Simulation summary

* ZnIn3AsSe4 [P1]: PET-MAD-S 1.6+D3(BJ) (machine-learned potential) cell volume (9 atoms) 244.3 Å³, volume per atom 27.14 Å³
* Pt4Cu5 [I4/mmm]: r2SCAN cell volume (Z = 2) 238.5 Å³, volume per atom 13.25 Å³
* Ir4P3N5 [P1]: LDA cell volume 131.7 Å³, number of formula units Z 1
* Pt3Cu7 [C2/m]: r2SCAN cell volume (Z = 2) 254.4 Å³, volume per atom 12.72 Å³
* Pb2HfSnO6 [R3m]: PW91 cell volume (hexagonal axes) 437.7 Å³, number of formula units Z 3, volume per atom 14.59 Å³
* α-tin selenide [Pnma]: HSEsol cell volume (8 atoms) 209.7 Å³
* Ti2AgAl3 [P3m1]: rSCAN cell volume (6 atoms) 99.90 Å³
* PbMoF6 [I4/m]: PBEsol cell volume 326.1 Å³, number of formula units Z 2, volume per atom 20.38 Å³